compound; symmetry; method; least direct gap in r2SCAN, from whose bands the model starts [eV]
CuAsSe2; Pnma, #62; r2SCAN; 0.55